YB3O6 (Ibam), boron vacancy defect, 4b site (0.5, 0, 0.25), under growth conditions most favorable to the defect | r2SCAN with HSE06 band edges (remark: further charges may be stable) | formation energy at the VBM for charge state -3 12.04 eV
WO3 (Pbcn), S on O's site, site 8d at 0.22 0.49 0.01, in the growth that favours it most | r2SCAN with HSE06 band edges (remark: further charges may be stable) | formation energy at the VBM for charge state +4 -7.99 eV | formation energy at the VBM for charge state +2 -3.10 eV | formation energy at the VBM for charge state +1 -0.48 eV | formation energy at the VBM for charge state 0 1.70 eV
Al4CaO7 (C2/c), substitutional nitrogen impurity at the oxygen site, 8f (0.19, 0.44, 0.08), growth conditions giving the lowest defect formation energy | r2SCAN with HSE06 band edges | formation energy at the VBM for charge state +3 1.43 eV | formation energy at the VBM for charge state +2 0.66 eV | formation energy at the VBM for charge state 0 2.27 eV | formation energy at the VBM for charge state -1 4.64 eV
InAuS (P2_1/c), gold self-interstitial, at the defect's most favorable μ limit | r2SCAN with HSE06 band edges (remark: further charges may be stable) | formation energy at the VBM for charge state +3 0.81 eV | formation energy at the VBM for charge state +2 0.60 eV | formation energy at the VBM for charge state +1 0.36 eV | formation energy at the VBM for charge state 0 1.73 eV
Zn3BeSe4 (P-43m), N on Se's site, in the growth that favours it most | r2SCAN with HSE06 band edges | formation energy at the VBM for charge state +1 4.01 eV | formation energy at the VBM for charge state 0 3.49 eV | formation energy at the VBM for charge state -1 3.64 eV
delafossite RhCuO2 (R-3m), substitutional fluorine impurity at the oxygen site, at the defect's most favorable μ limit | r2SCAN with HSE06 band edges (remark: further charges may be stable) | formation energy at the VBM for charge state +1 0.66 eV | formation energy at the VBM for charge state 0 2.24 eV | formation energy at the VBM for charge state -1 3.37 eV
C17H17NO4Zn (C2), C vacancy, site 4c at 0.02 0.75 0.28, in equilibrium with the phases into which the crystal would decompose | r2SCAN+rVV10 with HSE06 band edges | formation energy at the VBM for charge state 0 0.76 eV | formation energy at the VBM for charge state -1 5.99 eV | formation energy at the VBM for charge state -2 11.70 eV
Cd4SeS3 (R3m), substitutional vanadium impurity at the cadmium site, 3a site (0, 0, 0), most favorable growth conditions for the defect | r2SCAN+rVV10 with HSE06 band edges | formation energy at the VBM for charge state +3 0.36 eV | formation energy at the VBM for charge state +2 -0.06 eV | formation energy at the VBM for charge state +1 -0.14 eV | formation energy at the VBM for charge state 0 1.36 eV